DFT results

GaSnSbSe5 (P21/m)
functional: r2SCAN+rVV10
unit cell volume: 1701 Å³
number of formula units Z: 8

Mn4Rh4Bi3Sb (P-43m)
functional: HSE03
unit cell volume: 243.7 Å³
number of formula units Z: 1

Cr9Co2Ir (Immm)
functional: GGA-PBEsol
unit-cell volume: 271.9 Å³
number of atoms in the cell: 24

Ti2AlO (P63/mmc)
functional: MACE-MPA-0 (machine-learned potential)
volume of the conventional unit cell (Z = 2): 103.3 Å³
volume per atom: 12.91 Å³

Zn2Si (Fm-3m)
functional: HISS
unit cell volume (12 atoms): 202.9 Å³

Zr2NiGa3 (R-3m)
functional: r2SCAN meta-GGA
conventional cell volume (hexagonal axes): 289.8 Å³
number of formula units Z: 3

ZrNb2Mo3 (P4/mmm)
functional: GGA-PBEsol
unit-cell volume (6 atoms): 101.0 Å³

AgTaSe3 (Cmcm)
functional: PET-OMAD-S (machine-learned potential)
unit cell volume (Z = 4): 411.2 Å³
volume per atom: 20.56 Å³

dibarium nitride (Ba2N) (R-3m)
functional: DFT-LDA
unit cell volume (hexagonal axes): 278.6 Å³
number of formula units Z: 3

Ga2AsSb (P3m1)
functional: MS2
conventional cell volume: 102.9 Å³
number of atoms in the cell: 4

Cs5ClF4 (C2/m)
functional: r2SCAN+rVV10
cell volume (20 atoms): 578.2 Å³

ordered ScZn0.75Mg0.25 (R-3m)
functional: r2SCAN meta-GGA
cell volume V (hexagonal axes): 467.3 Å³
number of atoms in the cell: 24